DFT results

With DFT (r2SCAN), we obtain for β-Zr2O(PO4)2 a unit cell volume (52 atoms) of 691.6 Å³.
With optB86b-vdW, we obtain for BiNi2Te2 [P63/mmc] a unit cell volume (10 atoms) of 217.5 Å³ and a volume per atom of 21.75 Å³.
Calculations on orthorhombic Mg2ZnCu2O5 [Imm2] with DFT-LDA yield a unit cell volume of 228.1 Å³ and a number of formula units Z of 2.
With rev-vdW-DF2, we obtain for trigonal WSeTe [P-3m1] a unit cell volume (Z = 2) of 137.8 Å³ and a volume per atom of 22.97 Å³.
Calculations on BaPb3S2Se2 [R-3m] with PET-OMAD-S (machine-learned potential) yield a unit cell volume (hexagonal axes) of 687.7 Å³ and a number of formula units Z of 3.
With DFT (PBEsol), we obtain for MgHf2Zr [Pmm2] a unit cell volume of 257.4 Å³ and a number of formula units Z of 3.
Calculations on CoAgAl2 [P-3m1] with PET-OMat-S (machine-learned potential) yield a unit cell volume (4 atoms) of 58.03 Å³.
Calculations on monoclinic Tl2Hg3S4 [C2/c] with r2SCAN+D3 yield a unit cell volume (Z = 4) of 925.2 Å³.
With DFT (r2SCAN), we obtain for RbKLi2Se2 [P4mm] a unit cell volume of 153.5 Å³, a number of formula units Z of 1 and a volume per atom of 25.58 Å³.
Calculations on monoclinic CoPuBr6 [C2/m] with r2SCAN+U+rVV10 yield a unit cell volume (Z = 2) of 502.4 Å³ and a volume per atom of 31.40 Å³.
With DFT-LDA, we obtain for SrO2 [P42/mnm] a unit cell volume (6 atoms) of 86.14 Å³ and a volume per atom of 14.36 Å³.
With DFT (r2SCAN), we obtain for B2 ScPt a unit cell volume (2 atoms) of 35.44 Å³.
With HISS, we obtain for triclinic SnPbGe2Si8 [P1] a unit cell volume (12 atoms) of 270.4 Å³.
With DFT (r2SCAN), we obtain for CePd2Al2 [P4/nmm] a unit cell volume of 192.7 Å³ and a number of formula units Z of 2.
Calculations on orthorhombic Mg3Ga4O9 [Cmm2] with hybrid DFT (HSE06) yield a unit cell volume (Z = 6) of 1154 Å³.
Calculations on orthorhombic NbZnB [Cmcm] with DFT (r2SCAN) yield a unit cell volume (12 atoms) of 151.3 Å³ and a volume per atom of 12.61 Å³.
Calculations on orthorhombic LaGa2Sn2 [Cmcm] with DFT (r2SCAN) yield a unit cell volume (20 atoms) of 485.6 Å³ and a volume per atom of 24.28 Å³.
With rigid-ion Morse (force field), we obtain for tetragonal ordered Sn0.5Ge0.5O2 [I4_1/a] a unit cell volume of 261.2 Å³ and a number of atoms in the cell of 24.
With DFT (PBEsol), we obtain for orthorhombic MoNi3 [Pmmm] a unit cell volume of 46.21 Å³ and a number of formula units Z of 1.
Calculations on monoclinic ZnAl2Ge3Te3 [C2/m] with DFT (r2SCAN) yield a unit cell volume of 1027 Å³ and a number of atoms in the cell of 36.
Calculations on tetragonal W2Mo [P4/mmm] with MACE-MPA-0 (machine-learned potential) yield a unit cell volume of 95.40 Å³ and a number of atoms in the cell of 6.
With DFT (r2SCAN), we obtain for tetragonal LuAgF4 [I4/mcm] a unit cell volume (24 atoms) of 333.8 Å³ and a volume per atom of 13.91 Å³.
Calculations on Al [Pm-3n] with mBEEF yield a unit cell volume of 131.7 Å³ and a number of atoms in the cell of 8.
Calculations on trigonal CsSc6Te8 [P-3] with DFT (r2SCAN) yield a unit cell volume of 459.6 Å³, a number of formula units Z of 1 and a volume per atom of 30.64 Å³.